First-principles data

Task: estimate the r2SCAN result for CuSi₃Sr in I4mm, tetragonal.
Answer: DOS near E_F (about ±0.2 eV) 0.181 states/eV per atom, direction-averaged ω_p 5.354 eV, intraband plasma energy for polarisation parallel to the basal plane 6.350 eV, intraband plasma frequency ω_p (E ∥ c) 2.311 eV, directionally averaged resistivity–mean free path product 19.52 10⁻¹⁶ Ω m² and ρλ figure of merit for basal-plane transport 14.43 10⁻¹⁶ Ω m²

Q: What does r²SCAN+rVV10 give for SrTe₃Zr in Pnma, orthorhombic?
A: The heat of formation is -1.39 eV atom⁻¹.

Q: What does HSE06 give for Ti8AgPdZn2 in I4/mmm (-1% uniaxial strain along [001])?
A: The computed bandgap energy is 0.00 eV.

Q: What does r2SCAN give for CaCu2AgAs2 in P-3m1?
A: The mean Bader effective charge Q_B of Ca is 1.43 e, the mean Bader effective charge Q_B of Cu is 0.11 e, the mean Bader effective charge Q_B of Ag is 0.16 e and the mean Bader effective charge Q_B of As is -0.91 e.

Task: estimate the r2SCAN result for Ge₄Si₂Sr₃ in C2/m, monoclinic.
Answer: interband imaginary permittivity ε″ at 0.5 eV 47, interband imaginary permittivity ε″ at 0.75 eV 37, interband imaginary permittivity ε″ at 1 eV 31, interband imaginary permittivity ε″ at 1.25 eV 18, interband imaginary permittivity ε″ at 1.5 eV 16 and interband imaginary permittivity ε″ at 2 eV 9.9

Q: What does r²SCAN with HSE06's shift give for a-Ge₂₃S₁₃Sb₁₁Se₅₃ (remark: a learned potential made the glass; this method failed a lab check: Tauc gap, between like materials)?
A: The computed E_g (Tauc) is 1.875 eV.

Q: What does r2SCAN give for AsBa₂Bi₂Ca₂Cd₂P in Cm, monoclinic?
A: The heat of formation is -1.02 eV atom⁻¹.

Task: estimate the r2SCAN result for MoO₂ in P2₁, monoclinic.
Answer: magnetization M 0.00 μB/atom